[DFT (r2SCAN)] Ti2Pt2InAl [P-6m2]: distance to the convex hull = 78 meV atom⁻¹, E_coh = 5.25 eV per atom, Fermi-level density of states = 0.54 per eV per atom, unrenormalised electronic heat capacity coefficient = 7.68 mJ/(mol K²), D_calc = 10.57 g/cc, formation enthalpy with spin-orbit coupling = -0.782 eV per atom
[DFT (r2SCAN)] Ba2PdZnAl6 [R-3m]: distance to the convex hull = 52 meV atom⁻¹, E_coh = 3.50 eV per atom, Fermi-level density of states = 0.29 per eV per atom, unrenormalised electronic heat capacity coefficient = 6.8 mJ/(mol K²), D_calc = 4.30 g/cc